Simulation summary

Hf3O12Sc4 (P-1) by DFT-r2SCAN => unit cell volume 441.2 Å³, number of atoms in the cell 38, volume per atom 11.61 Å³
Ce4Pt3GeIn2 (Amm2) by DFT-PBEsol => unit cell volume 449.8 Å³, number of formula units Z 2
anatase HfO2 by MACE-MPA-0+D3(BJ) (machine-learned potential) => unit cell volume 168.6 Å³, number of atoms in the cell 12
fluorite-type PtSn2 (Fm-3m) by DFT-PBE => unit cell volume (Z = 4) 286.0 Å³
AgAlPbTe3 (Cm) by r²SCAN+rVV10 => volume of the conventional unit cell 405.4 Å³, number of atoms in the cell 12
Pd5Au (P4/mmm) by EAM (force field) => unit cell volume (6 atoms) 90.59 Å³
Ga3InP2Sb2 (C2) by DFT-PBEsol => cell volume V 403.4 Å³, number of formula units Z 2
CuGaSc (P6_3/mmc) by DFT-r2SCAN => unit-cell volume (6 atoms) 98.16 Å³
GaInS3 (R32) by PET-MAD-S 1.6 (machine-learned potential) => volume of the unit cell (hexagonal axes) 605.1 Å³, number of atoms in the cell 30, volume per atom 20.17 Å³
Al8Mo3 (C2/m) by DFT-r2SCAN => cell volume V (Z = 2) 328.0 Å³, volume per atom 14.91 Å³
CoCuSn2 (P-6m2) by DFT-PBE => unit cell volume (8 atoms) 145.0 Å³
AgCl6Cs2In double perovskite (Fm-3m) by HSE06+D3 => unit cell volume (40 atoms) 1129 Å³